First-principles data

orthorhombic CoHoO3, on the r2SCAN+U structure / HSE06 (remark: 4f levels left out) / computed band gap Eg: 3.18 eV
Re2Tl3OCl10 (space group I4/mmm) / r2SCAN+rVV10 / magnetization M: 0.00 μB/atom
GaCu2CaGe (space group Imm2) / r²SCAN / N(EF): 0.35 per eV per atom
Chevrel phase Mo6CeS8 / r²SCAN / bulk modulus: 79.6 GPa
Hg2CdO6Se (space group P-1) / r²SCAN / stiffness matrix element C11: 169 GPa / stiffness matrix element C12: 70.5 GPa / stiffness matrix element C13: 41.2 GPa / stiffness matrix element C22: 97.0 GPa / stiffness matrix element C23: 36.2 GPa / stiffness matrix element C33: 69.2 GPa
Cd5TeS4 (space group I-4m2) / HSE06 / computed band gap Eg: 1.33 eV; vs expt.: CdS0.8Te0.2 (alloy): optical gap 2.0 eV (film, direct allowed transition, Tauc plot)
In4As3P (space group P-43m), O on As's site / r2SCAN+rVV10 with HSE06 band edges / ε(+1/0) − Ev: 0.65 eV / Ec − ε(+1/0): 0.00 eV
CrPO4 (space group Pnma) / r2SCAN+U / electron band mass: 4.50 mₑ
CuRhCa2N (space group P4/mmm) / HSE06 / elastic constant C33: 333.6 GPa / elastic constant C44: 30.29 GPa / polycrystalline Poisson's ratio ν (Hill average): 0.266 / longitudinal wave velocity of the polycrystalline aggregate: 5.455 km s⁻¹ / transverse sound velocity vt of the polycrystalline aggregate: 3.079 km s⁻¹ / Debye temperature ΘD from the average sound velocity: 383.9 K
Cu4As (space group I4/m), (110) face, 8.2 Å film / LDA / near-Fermi-level density of states (DOS, window half-width ≈ 0.2 eV): 0.351 states/eV per atom
ZrTe2S (space group P2_1/m) / r2SCAN+rVV10 / stiffness matrix element C11: 55.0 GPa / stiffness matrix element C12: 10.9 GPa / stiffness matrix element C13: 5.2 GPa / stiffness matrix element C22: 81.8 GPa / stiffness matrix element C23: 14.5 GPa / stiffness matrix element C33: 43.9 GPa
CaSrSi (space group Pnma), Li substitutional on Ca (Li_Ca) / r2SCAN with HSE06 band edges / ε(0/-1) − Ev: 0.01 eV / Ec − ε(0/-1): 0.84 eV
Pt3AgCa2 (space group R-3m) / PBEsol / lowest Γ-point phonon frequency excluding acoustic modes (imaginary reported as negative): 61.86 cm⁻¹
Ga3YGe (space group C2/m) / r²SCAN / magnetization M: 0.00 μB/atom
InRhSc4 (space group P4/mmm) / MACE-MPA-0 (machine-learned potential) / lowest Γ-point phonon frequency excluding acoustic modes (imaginary reported as negative): 63.93 cm⁻¹
In2ZnF4 (space group P2_1/m) / r2SCAN+rVV10 / electron band mass: 0.58 mₑ